Simulation summary

A Ta–Sc defect pair (Ta$_{\mathrm{Zr}}$–Sc$_{\mathrm{Zr}}$) in m-zirconium oxide was studied in r2SCAN, where its binding energy (positive if bound) for Sc$_{\mathrm{Zr}}$′ + Ta$_{\mathrm{Zr}}^{•}$ → (Sc$_{\mathrm{Zr}}$–Ta$_{\mathrm{Zr}}$)$^{×}$ equals 0.24 eV and its binding energy (positive if bound) for Sc$_{\mathrm{Zr}}$′ + Ta$_{\mathrm{Zr}}^{×}$ → (Sc$_{\mathrm{Zr}}$–Ta$_{\mathrm{Zr}}$)′ equals 0.05 eV. Pd3Cu2 (R-3m) was studied in rMS-RPBEl (remark: doubtful: it includes the strain energy of another functional's geometry), where its heat of formation equals -0.03 eV atom⁻¹. Within r²SCAN+U+rVV10, CsMnBr3 (R-3m) is found to have a m$_{h}$* (ab plane) of 3.1 m_e. Within PBEsol, the (116) surface of MgPd$_{2}$Ag (I4/mmm) is found to have an E$_{vac}$ − E$_{F}$ of 4.44 eV.